Calculated properties

At the DD-RSH-CAM with spin-orbit coupling level, Zn$_{2}$MgO$_{3}$ (space group #71) shows a calculated difference between the lowest direct and fundamental band gaps (E$_{dir}$ − E$_{g}$) in DD-RSH-CAM of 0.74 eV. At the DD-RSH-CAM level, AlVO4 (space group C2/m) shows a calculated difference between the lowest direct and fundamental band gaps (E$_{dir}$ − E$_{g}$) in DD-RSH-CAM of 0.07 eV. At the DD-RSH-CAM with spin-orbit coupling level, ThTe2 (space group P-3m1) shows a calculated difference between the lowest direct and fundamental band gaps (E$_{dir}$ − E$_{g}$) in DD-RSH-CAM of 0.30 eV. According to DD-RSH-CAM with spin-orbit coupling, ordered Mg$_{0.25}$Hg$_{0.75}$S (space group #121) has a calculated difference between the lowest direct and fundamental band gaps (E$_{dir}$ − E$_{g}$) in DD-RSH-CAM of 0.00 eV. According to DD-RSH-CAM, silicon dicarbodiimide (space group #224) has a calculated difference between the lowest direct and fundamental band gaps (E$_{dir}$ − E$_{g}$) in DD-RSH-CAM of 0.00 eV. According to DD-RSH-CAM with spin-orbit coupling, corundum-type Ta$_{2}$Mg$_{4}$O$_{9}$ has a calculated difference between the lowest direct and fundamental band gaps (E$_{dir}$ − E$_{g}$) in DD-RSH-CAM of 0.00 eV. According to DD-RSH-CAM with spin-orbit coupling, YRbO$_{2}$ (space group #166) has a calculated difference between the lowest direct and fundamental band gaps (E$_{dir}$ − E$_{g}$) in DD-RSH-CAM of 0.18 eV.